Within r2SCAN, NiRh$_4$Ir (C2/c, no. 15) is found to have a total magnetic moment of 2.5 μB per formula unit.

Li$_3$Sc$_3$As$_4$ (R-3m, no. 166) was studied in r2SCAN, where its total magnetic moment equals 0.00 μB per formula unit.

Within r2SCAN, La2MgMoO6 (P21/c) is found to have a total magnetic moment of 0.00 μB per formula unit.

RbFeO$_2$ (rubidium ferrite) (P4$_1$2$_1$2, no. 92) was studied in r2SCAN+U, where its total magnetic moment equals 0.00 μB per formula unit.

Ta10V2O7 (Amm2) was studied in PBE, where its total magnetic moment equals 0.00 μB per formula unit.

Within PBEsol, PtSi$_{15}$O$_{32}$ (C2/m, no. 12) is found to have a total magnetic moment of 0.00 μB per formula unit.

Ba$_4$Ir$_3$O$_{10}$ (Cmce, no. 64) was studied in r2SCAN (remark: the magnetic order is undecided), where its total magnetic moment equals 1.00 μB per formula unit.

KGdTe$_2$ (R-3m, no. 166) was studied in ωB97X (remark: other calculations of this phase find no net moment), where its total magnetic moment equals 7.0 μB per formula unit.

Within r2SCAN+rVV10, Sr$_3$MnFeO$_7$ (Cmmm, no. 65) (remark: another spin order may be lower) is found to have a total magnetic moment of 7.00 μB per formula unit.

NaTlCl$_2$ (Cmcm, no. 63) was studied in r2SCAN+rVV10, where its total magnetic moment equals 0.00 μB per formula unit.

Within LDA+U, In$_2$CrF$_4$ (I4/mmm, no. 139) is found to have a total magnetic moment of 3.73 μB per formula unit.

ZnAlNOF$_6$ (C2/m, no. 12) was studied in r2SCAN, where its total magnetic moment equals 0.00 μB per formula unit.

Ca$_3$Au$_5$ (P-62m, no. 189) was studied in r2SCAN, where its total magnetic moment equals 0.00 μB per formula unit.

Mn$_2$SSe (P4mm, no. 99) was studied in LDA (remark: doubtful; other calculations of this phase find no net moment), where its total magnetic moment equals 2.64 μB per formula unit.

Within r2SCAN+U, Y$_{16}$BiMo$_{15}$O$_{48}$ (P-1, no. 2) is found to have a total magnetic moment of 3.00 μB per formula unit.

Within r2SCAN+rVV10, (NH$_4$)$_6$Zn$_6$RhF$_{21}$ (R-3, no. 148) is found to have a total magnetic moment of 0.00 μB per formula unit.

Within HSE06, LiCaN (Pnma) is found to have a total magnetic moment of 0.00 μB per formula unit.

Within LDA, V2Sn3Se10 (P-3m1) (remark: another spin order may be lower) is found to have a total magnetic moment of 2.22 μB per formula unit.

Within r2SCAN+U, NiRhAsO6 (P-31c) is found to have a total magnetic moment of 0.00 μB per formula unit.

Within LDA, SrNi$_3$Rh$_3$As$_4$ (P-6m2, no. 187) is found to have a total magnetic moment of 0.00 μB per formula unit.

Zr2VIr5B2 (P4/mbm) was studied in PBE, where its total magnetic moment equals 0.00 μB per formula unit.

Within PBE, Cs$_3$Na$_2$ZrAs$_3$ (C2/m, no. 12) is found to have a total magnetic moment of 0.00 μB per formula unit.

Within r2SCAN, Y$_3$Sn (I-4, no. 82) is found to have a total magnetic moment of 2.89 μB per formula unit.

Within r2SCAN+rVV10, MnPdTe$_6$ (R-3, no. 148) is found to have a total magnetic moment of 2.55 μB per formula unit.